Calculated properties

Compound  Symmetry  Theory  Result
In2Ga2Al3As7  R3m  PET-OMat-S (machine-learned potential)  unit cell volume (hexagonal axes) 1062 Å³; number of formula units Z 3
WMoV2O8  Cmmm  LDA  cell volume V 240.9 Å³; number of formula units Z 2; volume per atom 10.04 Å³
CoFe2(AsO4)2(OH)2·4H2O  P21/c  r2SCAN+U  cell volume 551.0 Å³; number of atoms in the cell 58
TaNb3N4  Pmm2  PET-OMat-S (machine-learned potential)  volume of the conventional unit cell 88.57 Å³; number of formula units Z 1
LaB6  Pm-3m  r²SCAN  unit-cell volume 71.61 Å³; number of formula units Z 1
MgHfN2  P3m1  r²SCAN  cell volume V (Z = 1) 49.68 Å³; volume per atom 12.42 Å³
NaLiV2O6  C2/c  r²SCAN  cell volume V 532.8 Å³; number of formula units Z 4
Mg6HgO7  Immm  r²SCAN  volume of the unit cell (28 atoms) 283.9 Å³